Calculated properties

Formula & Symmetry & Theory & K$_{0}$ [GPa] \\
\hline
Ta$_{2}$CaB$_{6}$ & Immm, No. 71 & r2SCAN & 208 \\
Zn$_{3}$Ag$_{2}$ & I4/mmm, No. 139 & r2SCAN & 104 \\